DFT (r2SCAN) predicts that CsHgPdF5 [Imma] has an electrons per atom (filled shells, Cs 5p) of 6.0, a band centre from the valence band top (filled shells, Cs 5p) of -7.05 eV, an electrons per atom (filled shells, Hg 5d) of 9.9, a band centre from the valence band top (filled shells, Hg 5d) of -5.70 eV, an electrons per atom (filled shells, Pd 4d) of 8.4 and a band centre from the valence band top (filled shells, Pd 4d) of -1.92 eV.
a hydrogen-like model (on r2SCAN+rVV10's band mass) predicts that O on N's site in Zn5In2Sn5N12 [Pc] (remark: a hydrogen-like estimate) has a defect's deepest level, from the nearer band edge of 0.01 eV and a dopant donor level below the conduction-band bottom of 0.01 eV.
DFT (r2SCAN) predicts that Y4O4S3 [Amm2] (at 600 K) has a lattice thermal conductivity of 3.6 W/(m K), an isotopically pure lattice thermal conductivity of 3.6 W/(m K), a lattice thermal conductivity in 100 nm grains of 2.9 W/(m K), a lattice thermal diffusivity of 1.5 mm²/s, an isochoric heat capacity of 2.34 MJ/(m³ K) and a heat capacity weighted anharmonic linewidth percent of frequency of 3.3.
DFT (r2SCAN) gives silver telluride (Ag₇Te) [Fm-3m] a field gradient Vzz (Te) of 0.00 ×10²¹ V/m².